Simulation summary

Formula, Symmetry, Method, Result
RbS3Br, R3m, MACE-MPA-0 (machine-learned potential), "volume of the unit cell (hexagonal axes, 15 atoms) 526.4 Å³; volume per atom 35.10 Å³"
WReO6, P4/mmm, GGA-PBE, volume of the unit cell (8 atoms) 111.0 Å³